According to r2SCAN, with polar phonons by Feynman's polaron, LiBiO2 [P2/c, No. 13] has a large-polaron mass m_pol (holes) of 2.239 m0.
According to DFT (r2SCAN), Li2ZrN2 [P-3m1] has a large-polaron mass m_pol (holes) of 0.818 m0, a Fröhlich coupling constant for electrons of 1.69, a Fröhlich polaron binding energy for electrons of 126.6 meV, a Fröhlich coupling constant for holes of 1.38 and a large-polaron binding energy E_p (holes) of 102.7 meV.
According to r2SCAN+rVV10, MgSeS [Pmn21, No. 31] has a large-polaron mass m_pol (holes) of 0.772 m0, a Fröhlich coupling constant for holes of 1.02, a large-polaron binding energy E_p (holes) of 41.7 meV, an average LO phonon energy of 40 meV and a static relative permittivity ε_s entering the polaron model of 9.0.
According to r2SCAN+rVV10, NaGeBr3 [Cc, No. 9] has a large-polaron mass m_pol (holes) of 0.738 m0, a Fröhlich coupling constant for holes of 2.50, a large-polaron binding energy E_p (holes) of 59.9 meV, an average LO phonon energy of 23 meV and a static relative permittivity ε_s entering the polaron model of 10.9.